{"formula": "C5Ta4Zr2", "sg": "C2/m", "case": "copper dissolved at low concentration", "xc": "r²SCAN", "enthalpy of dissolution per Cu atom [eV]": 3.06, "copper solution energy E_sol at saturation [eV]": 3.06, "volume change per Cu solute atom [Å^3]": 8.3, "heat of solution at saturation minus that from the element [eV]": 0.00}